First-principles data

Crystal  Space group  Method  Result
Hf₂SSeTe₂  Cm, No. 8  PBE+D3(BJ)  cell volume 317.0 Å³; number of formula units Z 2
Ba(IO$_{3}$)$_{2}$·H$_{2}$O  C2/c  r²SCAN+rVV10  unit cell volume (Z = 4) 696.0 Å³
Sr-Pt-Al compound SrPtAl  P$\bar{6}$m2  r²SCAN  volume of the unit cell (Z = 1) 74.85 Å³
RbAlSe2  C2/c  r²SCAN+rVV10  volume of the conventional unit cell 492.0 Å³; number of formula units Z 4
Mg3TeSe2  Immm  r²SCAN+rVV10  unit cell volume 266.5 Å³; number of atoms in the cell 12
cesium potassium lanthanum chloride Cs$_{2}$KLaCl$_{6}$  Fm$\bar{3}$m  r²SCAN+rVV10  volume of the conventional unit cell 1466 Å³; number of atoms in the cell 40
Ba2ScNbO6  Amm2  MACE-MPA-0 (machine-learned potential)  cell volume 294.2 Å³; number of formula units Z 2
magnesium vanadium oxide Mg$_{6}$V$_{2}$O$_{9}$  P$\bar{3}$1m  HSE  volume of the conventional unit cell 164.7 Å³; number of atoms in the cell 17
La3Ti2N3O4  Immm  GGA-PBE  unit cell volume (Z = 2) 323.9 Å³
Ti-Nb-Co-Cu compound TiNb$_{3}$Co$_{7}$Cu  R3m  r²SCAN  unit cell volume (hexagonal axes, Z = 3) 446.8 Å³
Co2NiSi6  P-3m1  GGA-PBE  unit cell volume 116.5 Å³; number of atoms in the cell 9
Ge$_{3}$Te$_{4}$  Fd$\bar{3}$m  r²SCAN  unit cell volume (Z = 8) 1721 Å³
Pt-Ni compound Pt$_{2}$Ni  I4$_{1}$/amd  SevenNet-l3i5 (machine-learned potential)  unit-cell volume (24 atoms) 341.3 Å³
Li$_{2}$BrI  Cm  HSE  cell volume 460.7 Å³; number of formula units Z 4; volume per atom 28.79 Å³
GaIn3Sb3As  Pmm2  LAK  volume of the conventional unit cell 271.2 Å³; number of formula units Z 1
LaMnSb2  P4/nmm  GGA-PBEsol  conventional cell volume (Z = 2) 197.6 Å³